Simulation summary

Ba2SiO2S2 (#11) | r²SCAN shifted to the HSE06 gap | onset of direct absorption at 1 per μm: 4.95 eV | calculated onset above band gap: 0.63 eV | onset of direct absorption at 10 per μm: 5.63 eV | direct absorption at 589 nm: 0.00 per μm | efficiency of an ideal solar cell 0.5 μm thick by direct absorption: 0.0 %
BaAuSn3 (#107) | r²SCAN | states at Fermi level with spin-orbit coupling: 0.23 per eV per atom